Q: What does r2SCAN give for the 99Ru Mössbauer spectrum of Sr2RuRhGe2 (P-4m2)?
A: The Ru Mössbauer shift δ (w.r.t. Ru metal) is -0.46 mm/s, the Ru Mössbauer quadrupole coupling constant e²qQ is 0.15 mm/s, the electric field gradient (EFG) Vzz at ruthenium nuclei is 1.89 ×10²¹ V/m² and the asymmetry parameter η of the Ru EFG tensor is 0.00.

Task: estimate the r2SCAN result for the 99Ru Mössbauer spectrum of RuAc3O8 (C2/m).
Answer: Ru Mössbauer shift δ (w.r.t. Ru metal) 0.51 mm/s, Ru Mössbauer quadrupole coupling constant e²qQ 1.12 mm/s, electric field gradient (EFG) Vzz at ruthenium nuclei 14.4 ×10²¹ V/m² and asymmetry parameter η of the Ru EFG tensor 0.01

Q: What does r2SCAN give for the 99Ru Mössbauer spectrum of RuCoLaO6 (P312)?
A: The Ru Mössbauer shift δ (w.r.t. Ru metal) is 0.21 mm/s, the Ru Mössbauer quadrupole coupling constant e²qQ is 0.06 mm/s, the electric field gradient (EFG) Vzz at ruthenium nuclei is 0.83 ×10²¹ V/m² and the asymmetry parameter η of the Ru EFG tensor is 0.00.

Task: estimate the r2SCAN result for the 99Ru Mössbauer spectrum of RuW2B2 (P4/mnc).
Answer: Ru Mössbauer shift δ (w.r.t. Ru metal) -0.13 mm/s, Ru Mössbauer quadrupole coupling constant e²qQ -0.02 mm/s, electric field gradient (EFG) Vzz at ruthenium nuclei -0.31 ×10²¹ V/m² and asymmetry parameter η of the Ru EFG tensor 0.00

Task: estimate the r2SCAN result for the 99Ru Mössbauer spectrum of Ru2NbTi (P4/mmm).
Answer: Ru Mössbauer shift δ (w.r.t. Ru metal) 0.03 mm/s, Ru Mössbauer quadrupole coupling constant e²qQ 0.19 mm/s, electric field gradient (EFG) Vzz at ruthenium nuclei 2.50 ×10²¹ V/m² and asymmetry parameter η of the Ru EFG tensor 0.00